Calculated properties

Fe at the Cu position in monoclinic CuAlTeSe (Cc, monoclinic) was studied in DD-RSH-CAM, where its transition level above valence band (+1/0) equals 2.48 eV and its transition level below conduction band (+1/0) equals 0.23 eV.

Within r²SCAN+rVV10 with HSE06 band edges, Cl at the S position in orthorhombic Rb2Pt3S4 (Fmmm, orthorhombic) is found to have a transition level above valence band (+1/0) of 1.22 eV, a transition level below conduction band (+1/0) of 1.15 eV, a transition level above valence band (0/-1) of 1.36 eV and a transition level below conduction band (0/-1) of 1.01 eV.

A Te-on-Zn antisite defect in zinc telluride was studied in hybrid DFT (HSE06) (remark: further charges may be stable), where its transition level above valence band (+2/+1) equals 0.22 eV, its transition level below conduction band (+2/+1) equals 2.10 eV, its transition level above valence band (+1/0) equals 0.55 eV, its transition level below conduction band (+1/0) equals 1.77 eV, its transition level above valence band (0/-2) equals 1.53 eV and its transition level below conduction band (0/-2) equals 0.79 eV.

A H interstitial in chalcopyrite MgSnAs2 (I-42d, tetragonal) was studied in hybrid DFT (HSE06), where its transition level above valence band (+1/-1) equals 1.18 eV and its transition level below conduction band (+1/-1) equals 0.12 eV.

Zr at the La position in monoclinic lanthanum calcium oxyborate (Cm, monoclinic) was studied in DD-RSH-CAM, where its transition level above valence band (-2/-3) equals 7.55 eV and its transition level below conduction band (-2/-3) equals 0.51 eV.

Within hybrid DFT (HSE06), a Se-site vacancy in tetragonal ordered Mg0.25Hg0.25Cd0.5Se (I-42m, tetragonal) (remark: further charges may be stable) is found to have a transition level above valence band (+2/0) of 1.11 eV and a transition level below conduction band (+2/0) of 0.49 eV.

Sr at the Ag position in tetragonal Ag3BiO3 (I41, tetragonal) (Wyckoff 8b, (x, y, z) = (0.03, 0.59, 0.12)) was studied in r²SCAN with HSE06 band edges (remark: further charges may be stable), where its transition level above valence band (+1/-1) equals 2.06 eV and its transition level below conduction band (+1/-1) equals 0.56 eV.

Se at the O position in amorphous In–O (40 at.% In and 60 at.% O) (mean of the individual site values) was studied in hybrid DFT (HSE06) (remark: this method failed its lab check; a learned potential made the glass; often metastable), where its transition level above valence band (+2/+1) equals 2.45 eV and its transition level below conduction band (+2/+1) equals -0.32 eV.